Computed values

Calculations on free holes in SrSnTa2O7 in No. 119 with HSE06 + spin-orbit coupling yield a Seebeck coefficient S at T = 900 K and doping concentration 1e+18 cm⁻³ of 631 μV/K, a Seebeck coefficient S at T = 900 K and doping concentration 1e+19 cm⁻³ of 436 μV/K, a Seebeck coefficient S at T = 900 K and doping concentration 1e+20 cm⁻³ of 238 μV/K and a Seebeck coefficient S at T = 900 K and doping concentration 1e+21 cm⁻³ of 60 μV/K.
Calculations on the N-N pair (N(Te)–N(Te)) in ZnTe with HSE06 hybrid DFT (remark: the host may rearrange around N_Te–N_Te(+2)) yield a (+2/-2) level relative to the valence band maximum of 0.74 eV and a (+2/-2) level's depth below the conduction band minimum of 1.50 eV.
With r2SCAN meta-GGA, we obtain for Zr2Nb3Fe in R-3m a near-Fermi-level density of states (DOS, window half-width ≈ 0.4 eV) of 0.851 states/eV per atom.
With r2SCANh, we obtain for CsAlO2 in No. 227 an ε(0) of 11.1.
Calculations on Nd on the Bi site (Nd(Bi)) in BaBiSbO6 in No. 163 (in equilibrium with the phases into which the crystal would decompose) with r2SCAN with HSE06 band edges yield a formation energy at the VBM for charge state +2 of 2.01 eV, a formation energy at the VBM for charge state 0 of 3.92 eV, a formation energy at the VBM for charge state -1 of 5.50 eV and a formation energy at the VBM for charge state -2 of 7.87 eV.
With r2SCAN meta-GGA, we obtain for Na3HfF7 in Cm a d_NN(Hf–F) of 2.04 Å and a d_NN(Na–F) of 2.24 Å.
Calculations on L12 TaRh3 with OFR2 yield a formation enthalpy of -0.61 eV/atom.
Calculations on TlV3O8 in P21/m with r2SCAN meta-GGA yield a Pugh's ductility index (B/G) of 2.12, a compressional wave velocity of 3.25 km s⁻¹, a shear sound velocity of 1.75 km s⁻¹, a mean sound velocity v_m of 1.95 km s⁻¹, a T_D of 243 K and a κ_ph,min of 0.66 W/mK.
Calculations on Ba2Ru2As2N in C2/m with r2SCAN meta-GGA yield a magnitude of C_Q(Ru) of 25.9 MHz, a highest-frequency Ru NQR line of 7.67 MHz, an electric field gradient V_zz at As of -6.47 ×10²¹ V/m², an arsenic electric field gradient (EFG) asymmetry parameter of 0.17, a magnitude of C_Q(As) of 48.6 MHz and a highest-frequency As NQR line of 24.4 MHz.
Calculations on Ti4CuHg3 in I4/mmm with r2SCAN meta-GGA yield a formation enthalpy of -0.09 eV/atom.
With r2SCAN+rVV10, we obtain for RbInBiH in R3m an effective mass of electrons of 0.04 m₀.
Calculations on LiSnSbCl6 in No. 149 with r2SCAN+rVV10 yield an electric field gradient V_zz at Li of -0.013 ×10²¹ V/m², a lithium electric field gradient (EFG) asymmetry parameter of 0.00, a magnitude of C_Q(Li) of 0.013 MHz, a highest-frequency Li NQR line of 0.006 MHz, an electric field gradient V_zz at Sn of 0.081 ×10²¹ V/m² and a tin electric field gradient (EFG) asymmetry parameter of 0.00.